Calculated properties

orthorhombic Ga3CuLa2 (Pmm2, #25) by DFT (r2SCAN) → bare intraband plasma frequency ħω_p 3.00 eV, lowest principal unscreened plasma frequency 2.71 eV, ħω of the lowest plasmon 12.77 eV, solar absorptance of an opaque sample 47 %, fraction of daylight transmitted by a 10-nm-thick film 35 %, width of the photon-energy range with hyperbolic dispersion 0.00 eV
tetragonal AuPd5Mg4 (P4/mmm, #123) by DFT (r2SCAN) → bare intraband plasma frequency ħω_p 5.68 eV, lowest principal unscreened plasma frequency 4.37 eV, quasi-static Q_LSPR (−ε_1/ε_2) at 633 nm 0.77, solar absorptance of an opaque sample 30 %, fraction of daylight transmitted by a 10-nm-thick film 36 %, width of the photon-energy range with hyperbolic dispersion 0.00 eV
tetragonal Pt3RhBa2Ge4 (P-4m2, #115) by DFT (r2SCAN) → bare intraband plasma frequency ħω_p 4.10 eV, lowest principal unscreened plasma frequency 2.33 eV, ħω of the lowest plasmon 12.48 eV, quasi-static Q_LSPR (−ε_1/ε_2) at 633 nm 0.59, solar absorptance of an opaque sample 41 %, fraction of daylight transmitted by a 10-nm-thick film 38 %
hexagonal Zr5Ge3Si (P63/mcm, #193) by DFT (r2SCAN) → bare intraband plasma frequency ħω_p 3.12 eV, lowest principal unscreened plasma frequency 2.31 eV, ħω of the lowest plasmon 17.67 eV, solar absorptance of an opaque sample 47 %, fraction of daylight transmitted by a 10-nm-thick film 23 %, width of the photon-energy range with hyperbolic dispersion 0.00 eV
orthorhombic SnHfPd2 (Pmmn, #59) by DFT (r2SCAN) → bare intraband plasma frequency ħω_p 2.93 eV, lowest principal unscreened plasma frequency 2.57 eV, ħω of the lowest plasmon 13.30 eV, solar absorptance of an opaque sample 49 %, fraction of daylight transmitted by a 10-nm-thick film 26 %, width of the photon-energy range with hyperbolic dispersion 0.00 eV
Sc3Pd2In (P4/mmm) by DFT (r2SCAN) → bare intraband plasma frequency ħω_p 5.14 eV, lowest principal unscreened plasma frequency 4.64 eV, ħω of the lowest plasmon 11.78 eV, quasi-static Q_LSPR (−ε_1/ε_2) at 633 nm 0.25, solar absorptance of an opaque sample 45 %, fraction of daylight transmitted by a 10-nm-thick film 41 %
rhombohedral Al3PdSr2 (R-3m, #166) by DFT (r2SCAN) → bare intraband plasma frequency ħω_p 4.76 eV, lowest principal unscreened plasma frequency 4.49 eV, ħω of the lowest plasmon 12.54 eV, quasi-static Q_LSPR (−ε_1/ε_2) at 633 nm 0.70, solar absorptance of an opaque sample 34 %, fraction of daylight transmitted by a 10-nm-thick film 34 %
orthorhombic In3AgPd2YLa2 (Amm2, #38) by DFT (r2SCAN) → bare intraband plasma frequency ħω_p 3.25 eV, lowest principal unscreened plasma frequency 2.24 eV, ħω of the lowest plasmon 11.70 eV, quasi-static Q_LSPR (−ε_1/ε_2) at 633 nm 0.02, solar absorptance of an opaque sample 43 %, fraction of daylight transmitted by a 10-nm-thick film 24 %